DFT results

According to r2SCAN, with faces that a learned potential relaxed and DFT didn't, B2 nickel monoaluminide (Pm-3m, cubic) has an energy of formation of a 5 nm nanocrystal based on surface slabs optimised with an ML potential instead of DFT of -0.489 eV atom⁻¹.
According to DFT-PBEsol, loellingite iron diarsenide(010) (film 12.0 angstroms in thickness) has a work function Φ of 4.96 eV.